First-principles data

Task: estimate the r2SCAN meta-GGA result for trigonal La2Al7 in P-3m1.
Answer: total magnetic moment 0.00 μB/formula unit

Q: What does rVV10 give for cubic Laves phase GdRh2?
A: The total magnetic moment is 6.98 μB/formula unit.

Q: What does r2SCAN+U give for HgMoO4 in P2/c?
A: The total magnetic moment is 0.00 μB/formula unit.

Task: estimate the r2SCAN+rVV10 result for Ho4Te3S4 in C2/m (remark: 4f moments left out).
Answer: total magnetic moment 0.00 μB/formula unit